Calculated properties

| Formula | Symmetry | Case | Method | Share of the density of states projected onto magnetic ions at the poorer gap edge in dynamical mean-field theory (0 if there is no gap or a wide band sets it) [%] |
|---|---|---|---|---|
| FePd3 | P63/mmc | double counting: fixed, kelvin: 600 | PBEsol+DMFT at 600 K with a fixed double counting | 0.0 |
| Na4Ti3O6 | R-3m | u: 5.1, double counting: fixed, kelvin: 600 | PBEsol+DMFT at 600 K with U = 5.1 eV and a fixed double counting | 0.0 |